First-principles data

Crystal; Space group; Functional; Remark; Result
c-BN; -; AFQMC; -; conventional cell volume (8 atoms) 46.98 Å³
Ga4Al4As6BiSb; Pm, no. 6; r2SCAN; -; "conventional cell volume 396.0 Å³; number of formula units Z 1; volume per atom 24.75 Å³"
Rh; Fm-3m; PBE; -; unit cell volume (4 atoms) 56.29 Å³
AuCu4Mg2Zn2; Imm2, no. 44; PBEsol; -; unit cell volume (Z = 2) 250.1 Å³
SrCrF6; P312, no. 149; r2SCAN; -; "unit-cell volume (Z = 1) 124.0 Å³; volume per atom 15.50 Å³"
Na3SbS3; P213; r2SCAN; -; "volume of the conventional unit cell 649.9 Å³; number of formula units Z 4; volume per atom 23.21 Å³"
γ-Si3N4; Fd-3m, no. 227; vdW-DF2; -; "unit cell volume 499.2 Å³; number of formula units Z 8"
TeO2; P21/c, no. 14; r2SCAN+D4; -; "volume of the unit cell 720.5 Å³; number of atoms in the cell 48"
ordered YSb0.5As0.5; P4/mmm, no. 123; vdW-DF-C09; -; cell volume (4 atoms) 105.7 Å³
RhMoF6; R-3, no. 148; r2SCAN+U; -; "unit cell volume (hexagonal axes) 306.5 Å³; number of atoms in the cell 24"
CaBi2SnO6; R3; r2SCAN; -; unit cell volume (hexagonal axes, Z = 3) 444.9 Å³
MgAgAs-type ScAuSn; -; r2SCAN; -; "cell volume V 270.7 Å³; number of formula units Z 4; volume per atom 22.56 Å³"
ZrGeO4; Cmmm, no. 65; TPSS; -; "unit cell volume 137.1 Å³; number of formula units Z 2"
La3MgSn12; P4/mmm, no. 123; r2SCAN; -; unit cell volume (16 atoms) 433.6 Å³
MgNi2Al; Fm-3m, no. 225; PBEsol; -; "unit cell volume 200.0 Å³; number of atoms in the cell 16"
CaGe(BO3)2; R-3; r2SCAN; -; "volume of the unit cell (hexagonal axes, 30 atoms) 300.0 Å³; volume per atom 10.00 Å³"
Al6InN7; R-3m, no. 166; PET-OMat-S (machine-learned potential); -; "cell volume (hexagonal axes) 380.0 Å³; number of atoms in the cell 42; volume per atom 9.046 Å³"
ZnAl2S2TeSe; P1, no. 1; PBEsol+U; -; "unit cell volume 163.7 Å³; number of atoms in the cell 7"
Pt5PdCo5Ni; Cm, no. 8; r2SCAN; doubtful: the cells may be in different spin or electronic states, so their differences needn't come from the stated change; volume of the unit cell (24 atoms) 320.3 Å³
TaNbSe5; P1; MACE-MPA-0+D3(BJ) (machine-learned potential); -; unit-cell volume (21 atoms) 528.6 Å³
ZnSnO3; Amm2, no. 38; MACE-MPA-0+D3(BJ) (machine-learned potential); -; "cell volume 168.7 Å³; number of atoms in the cell 10; volume per atom 16.87 Å³"
TiSi2; Fm-3m, no. 225; PBEsol; -; "unit cell volume 202.7 Å³; number of atoms in the cell 12; volume per atom 16.89 Å³"
Ga3AlN4; Pmc21; PBE; -; "cell volume V 183.8 Å³; number of atoms in the cell 16"
InGaSe2; P-6m2, no. 187; PBE+D3; -; "volume of the conventional unit cell 222.7 Å³; number of formula units Z 2"
Cd4O2TeSe; I-4, no. 82; PBEsol; -; "unit cell volume 358.3 Å³; number of atoms in the cell 16"
MgLi2SiS4; Aem2; r2SCAN; -; "volume of the conventional unit cell 652.4 Å³; number of atoms in the cell 32; volume per atom 20.39 Å³"
LiTaO3; Cmcm, no. 63; PBE; -; "unit-cell volume 288.5 Å³; number of formula units Z 4; volume per atom 14.42 Å³"
Heusler HfCo2Ga; -; PBEsol; -; cell volume V (16 atoms) 210.5 Å³
alpha-Sn; -; PBE; -; unit-cell volume (8 atoms) 294.5 Å³
HgTe2O5; Pbcn, no. 60; r2SCAN; -; "conventional cell volume 559.7 Å³; number of formula units Z 4"
KLuW2O8; C2/c, no. 15; r2SCAN; -; cell volume V (Z = 4) 616.8 Å³
LiCrGe2O6; P21/c, no. 14; vdW-DF-cx; -; "unit cell volume 432.4 Å³; number of formula units Z 4"